When Hf5NbN6 [C2/m] is calculated with PET-OMat-S (machine-learned potential), the cell volume V (Z = 2) is 277.9 Å³.
We ran r2SCAN on B1 Be3 C1 [R3̄m] and found that its cell volume V (hexagonal axes) is 204.9 Å³ and its number of atoms in the cell is 30.
We ran PBEsol on Rh3Te8 [R-3] and found that its cell volume V (hexagonal axes) is 785.5 Å³ and its number of atoms in the cell is 33.
We ran r2SCAN on B1 Be1 Mo1 [Cmcm] and found that its cell volume V is 121.9 Å³ and its number of atoms in the cell is 12.
When Al5 Ga3 Rh6 [Pm] is calculated with SevenNet-l3i5 (machine-learned potential), the cell volume V is 211.9 Å³, the number of formula units Z is 1 and the volume per atom is 15.14 Å³.
When Au8 Cu4 Y1 [I4/mmm] is calculated with r2SCAN, the cell volume V is 432.4 Å³ and the number of atoms in the cell is 26.
When YLuCu2In4 [Amm2] is calculated with PBEsol, the cell volume V is 327.2 Å³ and the number of atoms in the cell is 16.
We ran rev-vdW-DF2 on CdI2-type HfTe₂ and found that its cell volume V (3 atoms) is 89.42 Å³.
When Ge1 Mo1 Zr1 [I4/mmm] is calculated with r2SCAN, the cell volume V is 212.8 Å³ and the number of atoms in the cell is 12.
We ran LDA on BaCaZr2O6 [P4/mmm] and found that its cell volume V is 137.2 Å³, its number of atoms in the cell is 10 and its volume per atom is 13.72 Å³.
We ran PBEsol on Bi1 O3 Sc1 [P4mm] and found that its cell volume V (Z = 1) is 71.23 Å³.
We ran MS2 on In1 Li1 Te2 [P4̄m2] and found that its cell volume V is 130.3 Å³ and its number of formula units Z is 1.
We ran r2SCAN on Li1 Na1 Te2 Zn1 [P3m1] and found that its cell volume V is 131.2 Å³, its number of atoms in the cell is 5 and its volume per atom is 26.25 Å³.
When CoRuGeSi [P4mm] is calculated with MACE-MPA-0 (machine-learned potential), the cell volume V is 52.67 Å³ and the number of formula units Z is 1.
We ran HSE06 on CdHg6SeTe2S4 [Cm] and found that its cell volume V is 807.4 Å³, its number of atoms in the cell is 28 and its volume per atom is 28.84 Å³.
When Cs2AgInCl6 double perovskite [Fm-3m] is calculated with r2SCAN, the cell volume V (Z = 4) is 1167 Å³ and the volume per atom is 29.17 Å³.